Calculated properties

GGA-PBEsol predicts that a Zn atom occupying a Ni lattice site in NiAl2O4 (I4_1/amd) (1/4 substitution) has a near-Fermi-level density of states (DOS, window half-width ≈ 0.4 eV) of 0.338 states/eV per atom, a spin polarisation in the vicinity of the Fermi level of -99.97 %, a cell spin magnetic moment of 6 μ_B and a largest atomic spin magnetic moment of 1.542 μ_B. HSE gives SrHg2InSb (C2/m) a near-Fermi-level density of states (DOS, window half-width ≈ 0.4 eV) of 0.189 states/eV per atom. DFT-LDA predicts that PbSi2Ge3 (P3m1) has a near-Fermi-level density of states (DOS, window half-width ≈ 0.4 eV) of 0.164 states/eV per atom. HSE12 predicts that Cr substituting for Al in Zr3AlC2 MAX phase (P63/mmc) (1 in 6) has a near-Fermi-level density of states (DOS, window half-width ≈ 0.4 eV) of 0.237 states/eV per atom, a spin polarisation in the vicinity of the Fermi level of -6.10 %, a cell spin magnetic moment of 4.967 μ_B and a largest atomic spin magnetic moment of 4.465 μ_B. HSE predicts that a neutral Ca self-interstitial in Ca2MgPd3Sb4 (P-4m2) (30 atoms/cell) has a near-Fermi-level density of states (DOS, window half-width ≈ 0.4 eV) of 0.257 states/eV per atom. r²SCAN+rVV10 gives NbFe4Pd (F-43m) a near-Fermi-level density of states (DOS, window half-width ≈ 0.4 eV) of 0.699 states/eV per atom, a spin polarisation in the vicinity of the Fermi level of -44.13 % and a largest atomic spin magnetic moment of 2.613 μ_B. SCAN gives a neutral Al antisite on the Nb site (next to 1 C and 3 N) in Nb3AlC2N2 (P3m1) (32 atoms/cell) a near-Fermi-level density of states (DOS, window half-width ≈ 0.4 eV) of 0.300 states/eV per atom. OFR2 predicts that Au3GaTe4 (I-42m) has a near-Fermi-level density of states (DOS, window half-width ≈ 0.4 eV) of 0.497 states/eV per atom.